First-principles data

At the r2SCAN level, Pb<sub>4</sub>Zn<sub>4</sub>S<sub>7</sub>Se [P3m1, No. 156] shows a unit-cell volume of 424.9 Å³ and a number of atoms in the cell of 16. According to r2SCAN, Na<sub>2</sub>PbGeTe<sub>2</sub>Se<sub>2</sub> [Fmm2, No. 42] has a cell volume (32 atoms) of 912.7 Å³ and a volume per atom of 28.52 Å³. At the PBEsol level, Rb<sub>2</sub>CaSn<sub>2</sub>Se<sub>4</sub> (rubidium calcium tin selenide) [C2/m, No. 12] shows a unit cell volume (18 atoms) of 558.2 Å³ and a volume per atom of 31.01 Å³. According to MACE-MPA-0 (machine-learned potential), CeZr<sub>3</sub> intermetallic [Pm-3m, No. 221] has a unit cell volume (4 atoms) of 97.78 Å³. At the PET-OMat-S (machine-learned potential) level, SrCrFeP<sub>2</sub> (strontium chromium iron phosphide) [I-4m2, No. 119] shows a cell volume V of 175.0 Å³ and a number of formula units Z of 2. At the r2SCAN+rVV10 level, K<sub>4</sub>GeBr<sub>6</sub> [P4/mnc, No. 128] shows a unit-cell volume of 694.8 Å³ and a number of atoms in the cell of 22. According to LDA, Mg<sub>4</sub>SiGe<sub>3</sub>N<sub>8</sub> [P1, No. 1] has a cell volume V of 179.7 Å³, a number of formula units Z of 1 and a volume per atom of 11.23 Å³. At the r2SCAN+rVV10 level, CsNiIr<sub>2</sub>Te<sub>6</sub> (cesium nickel iridium telluride) [P-31m, No. 162] shows a unit cell volume of 356.0 Å³ and a number of formula units Z of 1. At the PET-OMat-S (machine-learned potential) level, TiW<sub>3</sub>CN<sub>3</sub> [P3m1, No. 156] shows a cell volume (8 atoms) of 82.47 Å³. According to HISS, IrRhPt4Al6 [I4/mmm] has a unit cell volume of 334.9 Å³ and a number of atoms in the cell of 24. At the SevenNet-l3i5 (machine-learned potential) level, Zr4RuPd [P4/mmm] (remark: doubtful: it relaxed to a cell whose proportions differ from the given one's by over 8%) shows a volume of the unit cell (6 atoms) of 122.1 Å³. According to PET-MAD-S 1.6 (machine-learned potential), LaRuSn [P4/nmm] has a unit cell volume (6 atoms) of 150.9 Å³. According to r2SCAN, calcium peroxide [I4/mcm, No. 140] has a unit cell volume of 136.9 Å³, a number of formula units Z of 4 and a volume per atom of 11.41 Å³. At the PBEsol level, Mg<sub>5</sub>S<sub>4</sub>Te [I4/m, No. 87] shows a unit cell volume (20 atoms) of 381.5 Å³. At the r2SCAN level, copper gallium telluride [P3m1, No. 156] shows a volume of the unit cell (Z = 1) of 110.3 Å³ and a volume per atom of 27.57 Å³. At the PBE+U level, Eu<sub>2</sub>Co<sub>14</sub>Al<sub>3</sub> intermetallic [R-3m, No. 166] shows a cell volume (hexagonal axes) of 766.6 Å³ and a number of formula units Z of 3. According to HSE06+D3, baryte (barium sulfate) has a unit-cell volume of 339.6 Å³, a number of atoms in the cell of 24 and a volume per atom of 14.15 Å³. At the r2SCAN level, LaRh<sub>2</sub>B<sub>2</sub>C [I4/mmm, No. 139] shows a volume of the conventional unit cell (12 atoms) of 156.1 Å³. According to PBE, cadmium metasilicate [R-3c, No. 167] has a cell volume V (hexagonal axes, Z = 6) of 286.0 Å³ and a volume per atom of 9.533 Å³. At the PET-OMat-S (machine-learned potential) level, Ca<sub>6</sub>ZrSe<sub>2</sub>S<sub>6</sub> [Fm-3m, No. 225] shows a cell volume of 1524 Å³, a number of formula units Z of 4 and a volume per atom of 25.39 Å³. At the r2SCAN+D4 level, H<sub>3</sub>SI [R3m, No. 160] shows a unit cell volume (hexagonal axes, 15 atoms) of 267.8 Å³. According to r2SCAN+rVV10, NiCdZn intermetallic [Imma, No. 74] has a volume of the unit cell of 171.1 Å³, a number of atoms in the cell of 12 and a volume per atom of 14.26 Å³. According to PET-OMAD-S (machine-learned potential), Na<sub>4</sub>Mg<sub>2</sub>Zn<sub>2</sub>SbAs<sub>3</sub> [Fmm2, No. 42] has a unit cell volume of 1089 Å³, a number of formula units Z of 4 and a volume per atom of 22.69 Å³. At the PBE level, Rh2FeGa [Fm-3m] shows a unit cell volume of 219.7 Å³, a number of atoms in the cell of 16 and a volume per atom of 13.73 Å³. According to rVV10, Ge<sub>2</sub>As<sub>2</sub>Te<sub>5</sub> [P-3m1, No. 164] has a volume of the unit cell (9 atoms) of 261.4 Å³. At the MACE-MPA-0 (machine-learned potential) level, Na3Ca2Cl7 [I4/mmm] shows a unit cell volume (Z = 2) of 732.0 Å³. According to PBEsol, ScInN<sub>2</sub> (scandium indium nitride) [R-3m, No. 166] has a unit cell volume (hexagonal axes) of 142.6 Å³, a number of atoms in the cell of 12 and a volume per atom of 11.88 Å³. According to MS0, B1 titanium carbide has a unit cell volume (Z = 4) of 81.51 Å³. According to r2SCAN, ZrCo<sub>6</sub>Ge<sub>3</sub>Si<sub>3</sub> [P-6m2, No. 187] has a cell volume V of 160.9 Å³ and a number of formula units Z of 1. At the PET-OMat-S (machine-learned potential) level, CuMnGaS<sub>3</sub> (copper manganese gallium sulfide) [P1, No. 1] shows a volume of the conventional unit cell of 119.5 Å³, a number of formula units Z of 1 and a volume per atom of 19.91 Å³. At the PBE level, perovskite SrTaNO<sub>2</sub> [I4/mcm, No. 140] shows a unit cell volume (20 atoms) of 265.0 Å³. According to r2SCAN, Ti3CrRu4 [P4/mmm] has a unit cell volume of 113.5 Å³, a number of formula units Z of 1 and a volume per atom of 14.19 Å³.